Mg2Zr3Zn2 (I4/mmm) by r²SCAN → net magnetic moment 0.00 μB per formula unit
BaMnSe3 (C2/c) by r2SCAN+rVV10 → net magnetic moment 0.00 μB per formula unit
Ba2LuFeO6 (Fm-3m) by LAK (remark: not the ground state) → net magnetic moment 3.0 μB per formula unit
Mn2C (Pnnm) by r²SCAN → net magnetic moment 5.31 μB per formula unit
cubic Laves phase HfV2 by RPBE → net magnetic moment 1.08 μB per formula unit
Fe2Rh (Fd-3m) by r²SCAN (remark: another spin order may be lower) → net magnetic moment 6.48 μB per formula unit
HgZnGa3As3Se2 (Cm) by r2SCAN+rVV10 → net magnetic moment 0.00 μB per formula unit
TiNiP (Pnma) by r²SCAN → net magnetic moment 0.00 μB per formula unit
Cs2CaSe2 (Ibam) by HSEsol → net magnetic moment 0.00 μB per formula unit
C14 HfMn2 by GGA-PBEsol → net magnetic moment 0.04 μB per formula unit
CsBa2GaTe4 (I-42m) by r²SCAN → net magnetic moment 0.00 μB per formula unit
Ba2Ir5B4 (Fmmm) by r²SCAN → net magnetic moment 0.00 μB per formula unit